First-principles data

- Co3Cu in P4/mmm: LDA unit cell volume (Z = 1) 41.04 Å³
- tetragonal Co<sub>2</sub>Ag in I4/mcm: PBEsol unit cell volume 166.4 Å³, number of atoms in the cell 12
- trigonal SnGe<sub>5</sub> in P3m1: PBEsol unit cell volume 148.7 Å³, number of formula units Z 1
- orthorhombic K<sub>2</sub>PdO<sub>2</sub> in Immm: PBEsol unit cell volume (Z = 2) 158.3 Å³, volume per atom 15.83 Å³
- rock-salt lithium chloride in Fm-3m: PBEsol, at 300 K with vibrations, on the crystal relaxed again in that unit cell volume 136.2 Å³, number of atoms in the cell 8
- Si2O3Cl2 in P321: r²SCAN+rVV10 unit cell volume (Z = 1) 161.1 Å³
- monoclinic AlSnAsO<sub>4</sub> in P2<sub>1</sub>: r²SCAN+rVV10 unit cell volume 410.8 Å³, number of formula units Z 4
- rhombohedral Sc<sub>3</sub>AlO<sub>6</sub> in R3: PBE unit cell volume (hexagonal axes) 331.0 Å³, number of formula units Z 3
- monoclinic Al<sub>2</sub>Si<sub>2</sub>SO<sub>5</sub> in Cm: r2SCAN unit cell volume 235.1 Å³, number of formula units Z 2
- orthorhombic PtRh<sub>3</sub>Al in Imm2: HISS unit cell volume (Z = 2) 137.8 Å³
- orthorhombic BaZnO<sub>2</sub> (barium zinc oxide) in Cmcm: SevenNet-0+D3(BJ) (machine-learned potential) unit cell volume 252.3 Å³, number of formula units Z 4
- monoclinic Zn<sub>2</sub>Si<sub>2</sub>SbAs<sub>3</sub> in C2: r2SCAN unit cell volume 366.0 Å³, number of atoms in the cell 16